Calculated properties

V<sub>Ba</sub> migration in Ruddlesden-Popper Ba<sub>2</sub>ZrS<sub>4</sub> (ion charge: 2, path: the easiest that leads in all three directions) was studied in r2SCAN+rVV10 on a learned potential's paths, where its 3D migration barrier equals 3.43 eV.
V<sub>S</sub> migration in Sc<sub>5</sub>GeS<sub>4</sub> in I4/m, No. 87 (path: the easiest that leads in all three directions) was studied in r2SCAN on a learned potential's paths, where its 3D migration barrier equals 3.14 eV.
Within r2SCAN+rVV10 on a learned potential's paths, diffusion of interstitial Sn in SnGeTe<sub>2</sub> in R3m, No. 160 (ion charge: 2, path: the easiest that leads in all three directions) is found to have a 3D migration barrier of 1.88 eV.
Within r2SCAN+rVV10 on a learned potential's paths, v<sub>Cd</sub> migration in CdGa<sub>2</sub>SnAs<sub>4</sub> in I-42m, No. 121 (ion charge: 2, path: the easiest that leads in all three directions) is found to have a 3D migration barrier of 3.22 eV.